Calculated properties

When tungsten phosphide (WP) in I4_1md is calculated with DFT (PBE), the cell volume is 118.0 Å³ and the number of formula units Z is 4.
We ran r2SCAN meta-GGA on Ag2GeO2F2 in C2/m and found that its unit cell volume is 170.1 Å³ and its number of atoms in the cell is 14.